Computed values

r2SCAN predicts that indium tungsten selenide (InW₄Se₈) (F4̄3m, #216) has a dNN(W–Se) of 2.48 Å and a dNN(In–Se) of 2.54 Å.